Ge5SSe2Te2 in I4mm was studied in r²SCAN+SOC, where its formation energy equals -0.06 eV per atom.
Within r²SCAN, EuAgSeF in P4/nmm is found to have a formation energy of -2.20 eV per atom.
Within r²SCAN, CaCrO4 in I4_1/a is found to have a formation energy of -2.50 eV per atom. Experimentally, CaCrO4 (I41/amd) has a formation enthalpy of -1379 kJ/mol (298.15 K).
WO2Cl2 in Pmc2_1 was studied in r²SCAN+rVV10, where its formation energy equals -1.80 eV per atom. In experiments on WO2Cl2 (Immm), the formation enthalpy is -780.3 kJ/mol (298.15 K).
MgTeO3 in P-31c was studied in r²SCAN+rVV10, where its formation energy equals -1.94 eV per atom.
Zn4MnSe5 in Cm was studied in r²SCAN, where its formation energy equals -0.86 eV per atom.
Within r²SCAN, ZrGa2 in Cmmm is found to have a formation energy of -0.62 eV per atom.
Within r²SCAN, Li2NdTmSe4 in P2/m is found to have a formation energy of -1.93 eV per atom.
NaIrSe2 in R-3m was studied in r²SCAN+rVV10, where its formation energy equals -0.72 eV per atom.
Cs2NaNpBr6 in Fm-3m was studied in r²SCAN+rVV10, where its formation energy equals -1.98 eV per atom.
Within r²SCAN+U+rVV10, CdMnBr4 in R-3m is found to have a formation energy of -1.15 eV per atom.
Within r²SCAN, weberite-type Gd3NbO7 in C222_1 is found to have a formation energy of -3.56 eV per atom.
Cs2HgPb in Cmcm was studied in r²SCAN, where its formation energy equals -0.33 eV per atom.
Within r²SCAN, TiTaN2 in P4/mmm is found to have a formation energy of -1.50 eV per atom.
Ni4Pd2In2N in P4/mmm was studied in r²SCAN, where its formation energy equals -0.22 eV per atom.
SrIr2As2 in I4/mmm was studied in AM05, where its formation energy equals -0.59 eV per atom.
Within r²SCAN, Hf4NiCuSb2 in Pm is found to have a formation energy of -0.48 eV per atom.
Rb2ZrCl4Br2 in I4/m was studied in PET-OMat-S+D3(BJ) (machine-learned potential), where its formation energy equals -2.15 eV per atom.
Within PET-MAD-S 1.6 (machine-learned potential), Ba2GaBi2 in Cmc21 is found to have a formation energy of -0.85 eV per atom.
Within r²SCAN, Cs2HgSiF6 in Fm-3m is found to have a formation energy of -3.02 eV per atom.
Within r²SCAN, Sr2Pd6ZnB in R-3m is found to have a formation energy of -0.58 eV per atom.
Y2O2(CN2) in P-3m1 was studied in r²SCAN, where its formation energy equals -2.40 eV per atom.
Y2AlSi2 in Immm was studied in r²SCAN+SOC, where its formation energy equals -0.79 eV per atom.
Within HSE06, Na4LiI5 in R-3m is found to have a formation energy of -1.44 eV per atom.
Within r²SCAN, Mg2RhP in P63/mmc is found to have a formation energy of -0.58 eV per atom.
PtPbSe in Pca2_1 was studied in PET-MAD-S 1.6 (machine-learned potential), where its formation energy equals -0.45 eV per atom.
Within PBEsol, ScAgSn2Se4 in P1 is found to have a formation energy of -0.71 eV per atom.
Ni6Pt in C2/m was studied in r²SCAN, where its formation energy equals -0.02 eV per atom.
rutile MgF2 in P4_2/mnm was studied in HSE06+D3, where its formation energy equals -3.73 eV per atom. Experiment gives MgF2 (P42/mnm) a formation enthalpy of -1123.4 kJ/mol (298 K).
Cm(NO3)(SO4)·3H2O in P21/m was studied in r²SCAN+rVV10, where its formation energy equals -1.45 eV per atom.
Within PBEsol, Cu9InSn2 in P4/mmm is found to have a formation energy of 0.00 eV per atom.
Within r²SCAN, TaNiCo2Cu2 in Imm2 is found to have a formation energy of 0.06 eV per atom.